DFT results

LaRuSi (P4/nmm), neutral La vacancy, La-rich; r²SCAN; defect formation energy (no ionic relaxation): 3.06 eV; ΔM_tot: 0.0 μB
PdTa (P4/nmm), neutral V(Pd), Pd-rich; r²SCAN; defect formation energy (no ionic relaxation): 2.59 eV; ΔM_tot: 0.0 μB
Be3ZnSe4 (P-43m), neutral V(Zn), Zn-rich; r²SCAN; defect formation energy (no ionic relaxation): 3.81 eV; ΔM_tot: 2 μB
CoB (cobalt monoboride) (Pnma), neutral V(B), B-rich; r²SCAN; defect formation energy (no ionic relaxation): 1.80 eV; ΔM_tot: 0.1 μB
SnIn4S4 (Pa-3), neutral V(S), site 8c at 0.42 0.42 0.42, S-rich; r2SCAN+rVV10; defect formation energy (no ionic relaxation): 2.94 eV; ΔM_tot: 0.0 μB
Cr2B (I4/mcm), neutral Cr vacancy, Cr-rich; r²SCAN; defect formation energy (no ionic relaxation): 3.12 eV; ΔM_tot: 0.0 μB
In2La2BaO7 (P42/mnm), neutral V(La), La-rich; r²SCAN; defect formation energy (no ionic relaxation): 14.86 eV; ΔM_tot: 1 μB
CdHgTe2 (R3m), neutral V(Cd), Cd-rich; r2SCAN+rVV10; defect formation energy (no ionic relaxation): 2.78 eV; ΔM_tot: 0.0 μB
Ga16Ru7Zr6 (Fm-3m), neutral V(Zr), Zr-rich; r²SCAN; defect formation energy (no ionic relaxation): 3.10 eV; ΔM_tot: 0.0 μB
GaInF6 (R-3), neutral V(Ga), Ga-rich; r²SCAN; defect formation energy (no ionic relaxation): 15.86 eV; ΔM_tot: 1 μB
CaTi4(PO4)6 (calcium titanium phosphate) (R-3), neutral V(O), site 18f at 0.07 0.21 0.69, O-rich; r²SCAN; defect formation energy (no ionic relaxation): 5.20 eV; ΔM_tot: 0.0 μB
NiNbTe5 (Cmcm), neutral V(Nb), Nb-rich; r2SCAN+rVV10; defect formation energy (no ionic relaxation): 4.66 eV; ΔM_tot: 0.0 μB
ZrSi2 (zirconium disilicide) (Pnma), neutral V(Zr), Zr-rich; r²SCAN; defect formation energy (no ionic relaxation): 5.14 eV; ΔM_tot: 0.0 μB
Ba6In5N (R-3c), neutral N vacancy, N-rich; r²SCAN; defect formation energy (no ionic relaxation): 2.62 eV
δ-gadolinium disilicate (Pnma), neutral V(Si), site 4c at 0.18 0.25 0.62, Si-rich; r²SCAN; defect formation energy (no ionic relaxation): 15.87 eV; ΔM_tot: 0.0 μB
FeScSi (Pnma), neutral V(Fe), Fe-rich; r²SCAN; defect formation energy (no ionic relaxation): 2.05 eV; ΔM_tot: 2.7 μB